First-principles data

Cs2LiScCl6 in P-3m1; r2SCAN+rVV10; volume of the unit cell: 273.7 Å³; number of atoms in the cell: 10
Ti6Co5Ir in Immm; HSE06 hybrid DFT; volume of the unit cell (Z = 2): 334.6 Å³; volume per atom: 13.94 Å³
CsKTlTaSe4 in I222; GGA-PBEsol; volume of the unit cell: 534.7 Å³; number of formula units Z: 2
Tl2MnF6 in P4_2/mmc; r2SCAN+U; volume of the unit cell: 313.2 Å³; number of atoms in the cell: 18; volume per atom: 17.40 Å³